When Sr13Pt2 in P-1 is calculated with r²SCAN, the elastic modulus c11 is 26.3 GPa, the elastic modulus c12 is 7.3 GPa, the elastic modulus c13 is 8.0 GPa, the elastic modulus c22 is 24.7 GPa, the elastic modulus c23 is 10.3 GPa and the elastic modulus c33 is 25.7 GPa.

We ran a learned potential on As41Ge14Se45 glass and found that its mass per unit volume is 4.275 g/cm3, its atomic density (N) is 33.689 atoms/nm³ and its average coordination is 2.707.